Computed values

When SnInTe3 in P-31m is calculated with r²SCAN+rVV10, the B/G is 2.24, the speed of longitudinal sound waves is 2.60 km/s, the shear sound velocity is 1.38 km/s, the mean sound speed is 1.54 km/s, the Debye temperature θ_D is 141 K and the minimum lattice thermal conductivity κ_min is 0.28 W/m·K.

When SnTi3 in Pm-3m (ε_biax = +1.6% in the (001) plane, all other strains zero) is calculated with GGA-PBEsol, the average Fermi velocity is 1.825 10⁵ m/s, the strain-induced change in total energy is 6.860 meV/atom and the average in-plane stress (σ_xx + σ_yy)/2 (tensile > 0) is 3.776 GPa.

When VHfTaS6 in R3 is calculated with r²SCAN+D3(BJ), the net magnetization is 0.22 μ_B/atom.

We ran GGA-PBEsol on InZnAgS3 in Cm (keeping the AgCdInS3 lattice) and found that its lowest ω_opt(Γ) (< 0 if imaginary) is 46.82 cm^-1.